Calculations on Cu6RbSb2 [R-3m] with r²SCAN yield a conventional cell volume (hexagonal axes, Z = 3) of 577.5 Å³ and a volume per atom of 21.39 Å³.
With GGA-PBEsol, we obtain for Ta2MoGa2 [P4/mbm] a conventional cell volume of 158.9 Å³, a number of atoms in the cell of 10 and a volume per atom of 15.89 Å³.
Calculations on In2O4Yb [C2/m] with GGA-PBEsol yield a conventional cell volume of 201.0 Å³ and a number of formula units Z of 2.
Calculations on AsErOZn [P4/nmm] with r²SCAN yield a conventional cell volume of 134.2 Å³, a number of atoms in the cell of 8 and a volume per atom of 16.77 Å³.
Calculations on Si3Sn [P-4m2] with GFN1-xTB (tight binding) yield a conventional cell volume of 96.45 Å³ and a number of formula units Z of 1.
Calculations on ClH3Pb [Cmc2_1] with r²SCAN+D3(BJ) yield a conventional cell volume (20 atoms) of 360.7 Å³.
Calculations on Rb4MoSe3S [R3m] with PET-OMat-S (machine-learned potential) yield a conventional cell volume (hexagonal axes, 27 atoms) of 1011 Å³.
Calculations on CuO4TiZn [P4_122] with HSE06 yield a conventional cell volume of 301.0 Å³, a number of atoms in the cell of 28 and a volume per atom of 10.75 Å³.
Calculations on Pd3Pt2Ni3 [R3m] with r²SCAN yield a conventional cell volume (hexagonal axes, 24 atoms) of 329.8 Å³.
Calculations on AlIn2LuSe6 [R3] with r²SCAN yield a conventional cell volume (hexagonal axes) of 741.7 Å³ and a number of atoms in the cell of 30.
With HSE06, we obtain for BeCaHP [P3m1] a conventional cell volume of 54.01 Å³, a number of formula units Z of 1 and a volume per atom of 13.50 Å³.
With MACE-MPA-0 (machine-learned potential), we obtain for Au6MnZn [C2/m] a conventional cell volume (16 atoms) of 277.2 Å³.
Calculations on B3N5Sb2 [I-4m2] with SCAN+rVV10 yield a conventional cell volume (20 atoms) of 185.6 Å³.
With HSEsol, we obtain for Ag2TeO3 (silver tellurite) [P2_1/c] a conventional cell volume of 359.0 Å³, a number of atoms in the cell of 24 and a volume per atom of 14.96 Å³.
Calculations on LiSe2Sm [R-3m] with GGA-PBE yield a conventional cell volume (hexagonal axes) of 292.1 Å³ and a number of atoms in the cell of 12.
With r²SCAN, we obtain for NdNiGe [Pnma] a conventional cell volume of 228.5 Å³, a number of atoms in the cell of 12 and a volume per atom of 19.04 Å³.